Calculated properties

r²SCAN run on Ta4GaSi (I422, #97) finished: magnetic moment = 0.00 μB per formula unit
r²SCAN run on La5AuGe2 (I4/mcm) finished: magnetic moment = 0.67 μB per formula unit
HSE06 run on Li6TeS2 (I4/mmm, #139) finished: magnetic moment = 0.00 μB per formula unit
r²SCAN run on TiCuGe (Pnma, #62) finished: magnetic moment = 0.00 μB per formula unit
r²SCAN run on K2Zn6O7 (C2/m, #12) finished: magnetic moment = 0.00 μB per formula unit
r²SCAN run on Sr3VHO4 (Pmmm, #47) finished: magnetic moment = 0.00 μB per formula unit
r²SCAN+rVV10 run on LiMgN (Pnma, #62) finished: magnetic moment = 0.00 μB per formula unit
PBEsol0 run on KCrAs2S7 (C2) (remark: other calculations of this phase find no net moment) finished: magnetic moment = 3.00 μB per formula unit
HSE12 run on Mn3PtN (P-4m2, #115) finished: magnetic moment = 0.00 μB per formula unit
r²SCAN run on Mn2Co3Ga (Cmmm, #65) finished: magnetic moment = 0.00 μB per formula unit
PBEsol run on TiAs (P6_3/mmc, #194) finished: magnetic moment = 0.00 μB per formula unit
r²SCAN run on Sc4Te5Se (C2/m, #12) finished: magnetic moment = 0.00 μB per formula unit
r²SCAN+rVV10 run on CuAlBr4 (Pna2_1, #33) finished: magnetic moment = 0.00 μB per formula unit
r²SCAN run on NaMnPaN3 (C2/m, #12) finished: magnetic moment = 0.00 μB per formula unit
r²SCAN run on RbBeF3 (P2_12_12_1, #19) finished: magnetic moment = 0.00 μB per formula unit
r²SCAN run on LaPdGa6 (P4/mmm) finished: magnetic moment = 0.00 μB per formula unit
LDA run on MnCo2Al3 (I4/mmm, #139) (remark: another spin order may be lower) finished: magnetic moment = 1.37 μB per formula unit
r²SCAN run on scheelite-type LuVO4 (I41/a) finished: magnetic moment = 0.00 μB per formula unit
r²SCAN run on NaTiVN3 (Pc) finished: magnetic moment = 0.00 μB per formula unit
r²SCAN+rVV10 run on Rb3Cu2Cl7 (Ccce) finished: magnetic moment = 0.00 μB per formula unit
r²SCAN+D4 run on LaBiO2Cl2 (P4/nmm, #129) finished: magnetic moment = 0.00 μB per formula unit
r²SCAN run on VNiAl (Cmcm, #63) finished: magnetic moment = 0.00 μB per formula unit
HSE06+D3 run on Na2CaO2 (P-3m1, #164) finished: magnetic moment = 0.00 μB per formula unit
r²SCAN+rVV10 run on K2Li6Pd (R-3m, #166) finished: magnetic moment = 0.00 μB per formula unit
PBEsol run on Ir2CoNiAl4 (P4mm, #99) (remark: another spin order may be lower) finished: magnetic moment = 0.50 μB per formula unit
PBEsol run on Co2B (I4/mcm, #140) finished: magnetic moment = 1.80 μB per formula unit
PBE run on Nb2WCrN4 (Fmm2, #42) (remark: another spin order may be lower) finished: magnetic moment = 1.43 μB per formula unit
r²SCAN+rVV10 run on Cd4AlCrO(BF4)4F11 (P1, #1) finished: magnetic moment = 0.00 μB per formula unit
r²SCAN run on GaTiTe2 (P6_3/mmc, #194) (remark: the magnetic order is undecided) finished: magnetic moment = 1.0 μB per formula unit
r²SCAN run on TiVNb2O8 (Immm, #71) (remark: another spin order may be lower) finished: magnetic moment = 2.86 μB per formula unit
r²SCAN+rVV10 run on AuIn2PSe2 (I-4m2, #119) finished: magnetic moment = 0.00 μB per formula unit
r²SCAN run on BiScHf2O8 (P2) finished: magnetic moment = 0.00 μB per formula unit